r2SCAN+rVV10 run on PrCoSi (praseodymium cobalt silicide) (P4/nmm) finished: mean on-site interatomic force constant (IFC) for Pr = 124 N/m, mean on-site interatomic force constant (IFC) for Co = 163 N/m, mean on-site interatomic force constant (IFC) for Si = 168 N/m
r2SCAN+rVV10 run on Sr2CdAs2 (strontium cadmium arsenide) (Cmc21) finished: mean on-site interatomic force constant (IFC) for Sr = 73 N/m, mean on-site interatomic force constant (IFC) for Cd = 79 N/m, mean on-site interatomic force constant (IFC) for As = 93 N/m
r2SCAN run on Ag3Mg2PtO6 (silver magnesium platinum oxide) (C2/m) finished: mean on-site interatomic force constant (IFC) for Ag = 159 N/m, mean on-site interatomic force constant (IFC) for Mg = 171 N/m, mean on-site interatomic force constant (IFC) for Pt = 692 N/m, mean on-site interatomic force constant (IFC) for O = 226 N/m
r2SCAN run on pyrochlore erbium stannate finished: mean on-site interatomic force constant (IFC) for Er = 179 N/m, mean on-site interatomic force constant (IFC) for Sn = 468 N/m, mean on-site interatomic force constant (IFC) for O = 216 N/m
r2SCAN+U run on Mn3SiS2F6 (C2) finished: mean on-site interatomic force constant (IFC) for Mn = 101 N/m, mean on-site interatomic force constant (IFC) for Si = 594 N/m, mean on-site interatomic force constant (IFC) for S = 137 N/m, mean on-site interatomic force constant (IFC) for F = 174 N/m
r2SCAN+U run on MgFe3Cr8O16 (magnesium iron chromium oxide) (P-4m2) finished: mean on-site interatomic force constant (IFC) for Mg = 195 N/m, mean on-site interatomic force constant (IFC) for Fe = 152 N/m, mean on-site interatomic force constant (IFC) for Cr = 375 N/m, mean on-site interatomic force constant (IFC) for O = 236 N/m
r2SCAN run on ordered Ge0.5Si0.5 (P-6m2) finished: mean on-site interatomic force constant (IFC) for Ge = 198 N/m, mean on-site interatomic force constant (IFC) for Si = 209 N/m
r2SCAN run on CoAlCr4S8 (cobalt aluminum chromium sulfide) (F-43m) finished: mean on-site interatomic force constant (IFC) for Co = 109 N/m, mean on-site interatomic force constant (IFC) for Al = 183 N/m, mean on-site interatomic force constant (IFC) for Cr = 192 N/m, mean on-site interatomic force constant (IFC) for S = 159 N/m